Calculated properties

- Mn6TiGe6 (P6/mmm, #191): r²SCAN quadrupole coupling size (Mn) 41.4 MHz, highest NQR line (Mn) 12.1 MHz
- Ni5ZrSb (P4/mmm, #123): r²SCAN quadrupole coupling size (Sb) 14.0 MHz, highest NQR line (Sb) 4.21 MHz
- SrBaGeO4 (P212121, #19): r²SCAN quadrupole coupling size (Sr) 31.3 MHz, highest NQR line (Sr) 5.08 MHz, field gradient Vzz (Ge) -3.23 ×10²¹ V/m², field gradient's asymmetry (Ge) 0.29, quadrupole coupling size (Ge) 15.3 MHz, highest NQR line (Ge) 2.54 MHz
- SrNiRhAs2 (I-4m2): r²SCAN quadrupole coupling size (Ni) 6.77 MHz, highest NQR line (Ni) 3.38 MHz, field gradient Vzz (Rh) 2.57 ×10²¹ V/m², field gradient's asymmetry (Rh) 0.00, field gradient Vzz (As) 3.98 ×10²¹ V/m², field gradient's asymmetry (As) 0.01
- CuSr2Ba2 (P4/mmm, #123): r²SCAN quadrupole coupling size (Cu) 10.7 MHz, highest NQR line (Cu) 5.34 MHz
- Ir4NiCa2P3 (P-4m2, #115): r²SCAN quadrupole coupling size (Ni) 5.15 MHz, highest NQR line (Ni) 2.57 MHz
- CaInSnBi (Pmmm): r²SCAN+rVV10 quadrupole coupling size (In) 117 MHz, highest NQR line (In) 19.1 MHz, field gradient Vzz (Sn) 14.5 ×10²¹ V/m², field gradient's asymmetry (Sn) 0.99, field gradient Vzz (Bi) 55.0 ×10²¹ V/m², field gradient's asymmetry (Bi) 0.33
- SrMgNi(PO4)2 (P-1): r²SCAN+U quadrupole coupling size (Mg) 9.26 MHz, highest NQR line (Mg) 2.60 MHz, field gradient Vzz (Ni) 5.69 ×10²¹ V/m², field gradient's asymmetry (Ni) 0.23, quadrupole coupling size (Ni) 22.3 MHz, highest NQR line (Ni) 11.2 MHz
- NbRbCs2Te4 (I-42m, #121): r²SCAN+rVV10 quadrupole coupling size (Rb) 18.2 MHz, highest NQR line (Rb) 9.11 MHz, field gradient Vzz (Nb) 0.156 ×10²¹ V/m², field gradient's asymmetry (Nb) 0.00, quadrupole coupling size (Nb) 1.21 MHz, highest NQR line (Nb) 0.201 MHz
- CrBiNa2F8 (Cmmm, #65): r²SCAN+U quadrupole coupling size (Bi) 395 MHz, highest NQR line (Bi) 61.0 MHz, field gradient Vzz (Cr) -6.04 ×10²¹ V/m², field gradient's asymmetry (Cr) 0.31, quadrupole coupling size (Cr) 21.9 MHz, highest NQR line (Cr) 11.1 MHz
- Sn4AlAu3Sr2 (P-4m2, #115): r²SCAN quadrupole coupling size (Al) 7.04 MHz, highest NQR line (Al) 2.11 MHz
- Ba2TaN3 (Cmcm): r²SCAN quadrupole coupling size (Ta) 1255 MHz, highest NQR line (Ta) 257 MHz
- Ga2ZnAuLa (I-4m2, #119): r²SCAN quadrupole coupling size (Zn) 8.43 MHz, highest NQR line (Zn) 2.53 MHz, field gradient Vzz (Ga) 1.68 ×10²¹ V/m², field gradient's asymmetry (Ga) 0.54, quadrupole coupling size (Ga) 6.93 MHz, highest NQR line (Ga) 3.63 MHz
- In3La2Ba (P4/mmm, #123): r²SCAN quadrupole coupling size (La) 23.0 MHz, highest NQR line (La) 4.94 MHz
- La6P3OS2 (C2/m, #12): r²SCAN+rVV10 quadrupole coupling size (S) 1.68 MHz, highest NQR line (S) 0.856 MHz
- Ga2ZnBr8 (C2/m, #12): r²SCAN+rVV10 quadrupole coupling size (Ga) 16.2 MHz, highest NQR line (Ga) 9.20 MHz